DFT results

compound & symmetry & system & method & remark & result \\
\hline
Sr3Cu2Fe2O5Se2 & I4/mmm & - & r²SCAN and PBEsol+U & - & optical permittivity ε_opt 7.77; vibrational part of the static dielectric constant 16.6; index of refraction (n) 2.79; Δn 0.028; sub-bandgap reflectance 0.223; electronic polarisability 34.9 Å³ per formula unit \\
SrCrO4 & I41/a & O vacancy & r²SCAN with HSE06 band edges & further charges may be stable & photoluminescence linewidth at room temperature for recombination of a valence-band hole with the defect in charge state +1 0.58 eV \\
monoclinic RhAuSb4 & P21/c, #14 & - & r2SCAN & - & ρλ along the worst axis 56.2 ×10⁻¹⁶ Ω m² \\
ZnPd2In & P4/mmm & - & HSE06 & - & mean density of states in a window of roughly ±0.2 eV centred on E_F 0.287 states/eV per atom; average Fermi velocity 10.10 10⁵ m/s; total energy with respect to the Fm-3m structure 16.10 meV per atom \\
orthorhombic Ti5Si2Sb2 & Cmce, #64 & - & r2SCAN & - & ρλ along the worst axis 38.0 ×10⁻¹⁶ Ω m² \\
orthorhombic BiInS3 & Ama2, #40 & - & r²SCAN+rVV10 and r²SCAN & - & main Raman peak position 298 cm-1; area percentage of the strongest Raman peak 24; scattering efficiency per unit path length and solid angle of the strongest Raman peak 4000 ×10⁻⁹ per cm per sr; Raman efficiency summed over all modes 17000 ×10⁻⁹ per cm per sr; average high-frequency dielectric constant ε_∞ 8.02 \\
monoclinic InGa7N8 & Cm, #8 & In_Ga, Wyckoff 2a, (x, y, z) = (0.09, 0, 0.67), μ_i fixed by the compound's decomposition products & r²SCAN with HSE06 band edges & - & formation energy for E_F in the middle of the band gap 0.22 eV \\
amorphous 81.8In2O3-18.2SiO2 (mol%) & - & - & r²SCAN with HSE06's shift & a learned potential made the glass & refractive index n at λ = 633 nm 2.081 \\
BaLuAgSe2S & Cmcm & - & r²SCAN+rVV10 & - & Bader partial charge averaged over Ag sites 0.18 e; Bader partial charge averaged over Ba sites 1.47 e; Bader partial charge averaged over Lu sites 1.94 e; Bader partial charge averaged over Se sites -1.20 e; Bader partial charge averaged over S sites -1.20 e \\
tetragonal BaNiBiAs & P4/nmm, #129 & - & r²SCAN+rVV10 & - & D_calc 7.48 g/cm3 \\
Fm-3m Au(111) on R-3m Al4C3(0001) & - & - & r²SCAN+rVV10 & this method failed a lab check: work of separation & work of separation W_sep 1.09 J/m² \\
ε-ZnO2H2(010)/trigonal HfS2(0001) & - & - & r²SCAN+rVV10 with HSE06 band edges & - & hole barrier from the film into the substrate -0.59 eV; electron barrier from the substrate into the film 2.48 eV \\
CoIrGeSi3 & R3m & - & MACE-MPA-0 (machine-learned potential) & - & Voigt–Reuss–Hill shear modulus 34.43 GPa; aggregate Young's modulus Y (VRH) 96.69 GPa; elastic modulus C11 208.7 GPa; elastic modulus C12 141.9 GPa; elastic modulus C13 149.9 GPa; elastic modulus C33 215.3 GPa \\
tetragonal NaFeBr4 & P-42c, #112 & - & r²SCAN+U+rVV10 & - & n-type DOS effective mass 31 m_e; 300 K effective density of conduction-band states N_C 4.3e+21 cm^-3; ΔE to next CB (same spin) 0.00 eV; hole effective mass 20 m_e; m_dh* 9.7 m_e; effective density of states in the valence band at room temperature 7.6e+20 cm^-3 \\
cubic Ca2Rh2O7 & Fd-3m, #227 & - & r2SCAN & - & reflectivity for light of wavelength 450 nm 22 %; reflectivity for light of wavelength 550 nm 12 %; reflectivity for light of wavelength 633 nm 15 %; reflectivity for light of wavelength 650 nm 17 % \\
tetragonal NbVCrRu & P4mm, #99 & - & r2SCAN & - & plasma frequency ω_p 4.14 eV; Fermi-surface rms average of v_F 4.05 ×10⁵ m/s; product of electrical resistivity ρ and carrier mean free path λ 13.7 ×10⁻¹⁶ Ω m²; minimum plasma energy ħω_p 3.62 eV; maximum plasma frequency 4.37 eV; ρλ product along the best axis 12.8 ×10⁻¹⁶ Ω m² \\
monoclinic Nb8V2Mo & C2/m, #12 & - & r2SCAN & - & plasma frequency ω_p 3.57 eV; Fermi-surface rms average of v_F 2.82 ×10⁵ m/s; product of electrical resistivity ρ and carrier mean free path λ 12.1 ×10⁻¹⁶ Ω m²; minimum plasma energy ħω_p 3.23 eV; maximum plasma frequency 4.00 eV; ρλ product along the best axis 9.93 ×10⁻¹⁶ Ω m² \\
(110) triclinic V2Mo13 surface & P-1, #2 & 8.3 Å thick film & PBEsol & - & γ_surf 3.62 J/m² \\
hexagonal Zr2Zn2InGa & P-6m2, #187 & - & r2SCAN & - & nearest-neighbour Zn–Ga distance 2.55 Å; nearest-neighbour Zn–In distance 2.55 Å; nearest-neighbour Zr–Zn distance 2.99 Å \\
orthorhombic TiNbGaAl & Pmmm, #47 & - & PBEsol & without LO-TO splitting & highest Γ-point phonon frequency 328 cm-1 \\
tetragonal Y3ZnCu2 & P4/mmm, #123 & - & PET-MAD-S 1.6 (machine-learned potential) & without LO-TO splitting & highest Γ-point phonon frequency 159 cm-1 \\
HfNiRhAu & Pmmm & - & r2SCAN & - & elastic constant C11 295 GPa; elastic constant C12 162 GPa; elastic constant C13 161 GPa; elastic constant C22 310 GPa; elastic constant C23 151 GPa; elastic constant C33 301 GPa \\
quadruple perovskite SrCu3Ru4O12 & - & - & r2SCAN & - & square root of the per-axis mean-square displacement (MSD) of Sr at 298 K 0.068 Å; square root of the per-axis mean-square displacement (MSD) of Cu at 298 K 0.062 Å; square root of the per-axis mean-square displacement (MSD) of Ru at 298 K 0.050 Å; square root of the per-axis mean-square displacement (MSD) of O at 298 K 0.072 Å \\
tetragonal CaCo4Zn8 & I4/mmm, #139 & - & r2SCAN & - & DOS at E_F 0.30 per eV per atom \\
tetragonal SrBi2Cu2O4Se2 & I4/mmm, #139 & - & r²SCAN+rVV10 & - & unsigned quadrupole coupling constant (QCC) of Bi 259 MHz; highest Bi NQR frequency 43.1 MHz; copper electric field gradient (V_zz) 3.42 ×10²¹ V/m²; EFG asymmetry parameter η at the Cu site 0.00; unsigned quadrupole coupling constant (QCC) of Cu 18.2 MHz; highest Cu NQR frequency 9.08 MHz \\
CsPb(CO3)F & P-6m2 & electrons & HSE06 + SOC & - & thermoelectric power at 600 K and a carrier density of 1e+18 cm⁻³ -619 μV/K; thermoelectric power at 600 K and a carrier density of 1e+19 cm⁻³ -422 μV/K; thermoelectric power at 600 K and a carrier density of 1e+20 cm⁻³ -232 μV/K; thermoelectric power at 600 K and a carrier density of 1e+21 cm⁻³ -93 μV/K \\
zircon-type ZrSiO4 & - & F_O-La_Zr complex & HSE06 & F_O–La_Zr(-2) has rearranged away from the named sites; the host may rearrange around F_O–La_Zr(-2); shallow levels aren't counted & most negative stable charge state -2 e \\
Al2SiTe & I-42d & N on Te's site & r²SCAN+rVV10 with HSE06 band edges & - & (-/0) charge transition level above the VBM 0.04 eV; (-/0) charge transition level below the CBM 1.54 eV \\
tetragonal Na6CeO5 & I4mm, #107 & - & r²SCAN shifted to the HSE06 gap & - & long-wavelength refractive index 1.74; optical permittivity ε_opt 3.03; n at 589 nm 1.78; birefringence in the long-wavelength limit 0.025; birefringence at a wavelength of 589 nm 0.025; V_d 22 \\
D019 MoCo3 & P63/mmc & neutral Mo vacancy, Mo-rich & r2SCAN & - & ΔE_f without atomic relaxation 3.24 eV; net moment change 2.9 Bohr magnetons \\
cubic Fr4Br3Cl & Pm-3m, #221 & - & r²SCAN+rVV10 & - & mean atomic volume 48.7 Å³ per atom \\
monoclinic Ca3La2Ir2 & C2/m, #12 & - & r2SCAN & - & DOS at E_F 0.40 per eV per atom \\